First-principles data

Calculations on ScHf5N4 in C2/m with r²SCAN yield a cell volume (20 atoms) of 276.0 Å³ and a volume per atom of 13.80 Å³.

With PBE, we obtain for delta-MoN in P63mc a volume of the conventional unit cell (16 atoms) of 161.7 Å³ and a volume per atom of 10.11 Å³.

Calculations on tetragonal ordered Nb0.5Ta0.5W in P4mm with PBEsol yield a conventional cell volume (4 atoms) of 66.05 Å³.

With r²SCAN+rVV10, we obtain for tetragonal aluminum phosphide in P4/nmm a cell volume of 83.32 Å³ and a number of formula units Z of 2.

With PBEsol, we obtain for hexagonal Nb5TaN6 in P-62m a unit cell volume of 125.3 Å³ and a number of atoms in the cell of 12.

Calculations on orthorhombic BiPbO2Cl in Pnma with r²SCAN+rVV10 yield a volume of the unit cell (20 atoms) of 385.8 Å³.

Calculations on trigonal ScLaGeN2O2 in P3m1 with MACE-MPA-0 (machine-learned potential) yield a conventional cell volume (Z = 1) of 112.2 Å³.

With HSEsol, we obtain for cubic boron antimonide a unit cell volume (8 atoms) of 140.3 Å³.